crystal & space group & theory & ΔH_f [eV/atom] \\
\hline
Sr3BN3 & P4/mmm & r2SCAN & -1.1 \\
W2ScSi2 & P4/mbm & HSE06 & -0.3 \\